First-principles data

With r2SCAN, we obtain for Ta₂OsIr in I4/mmm a magnetic moment of 0.00 μB/formula unit.
With r2SCAN, we obtain for PdPtSn₄ in P4/mmm a net moment per formula unit of 0.00 μB.
Calculations on copper disulphide in R-3m with r2SCAN yield a magnetic moment per formula unit of 0.00 μB.
Calculations on LaPtAu in Pmma with r2SCAN+rVV10 yield a magnetic moment of 0.00 μB per formula unit.
Calculations on FeV₂O₆ in C2/m with LDA (remark: other calculations of this phase find no net moment) yield a magnetic moment per formula unit of 4.00 μB.
With r2SCAN0, we obtain for Ca3CoMnO6 in R-3c (remark: other calculations of this phase find no net moment) a net moment per formula unit of 6.00 μB.
Calculations on UOsIrSi₂ in P4/nmm with r2SCAN yield a total spin moment of 0.00 μB per formula unit.
Calculations on ferric bromide in R-3 with PBE (remark: not the ground state) yield a magnetic moment per formula unit of 4.86 μB.
With PBE, we obtain for thallium vanadium sulfide in I-43m a total spin moment per formula unit of 0.00 μB.
Calculations on Li10Sc3TeBr17 in I-4c2 with r2SCAN yield a magnetic moment of 0.00 μB/formula unit.
With r2SCAN, we obtain for magnesium zirconium trioxide in R-3 a total magnetic moment per formula unit of 0.00 μB.
Calculations on Hf3In2Ga in P21 with r2SCAN yield a net magnetic moment of 0.00 μB/formula unit.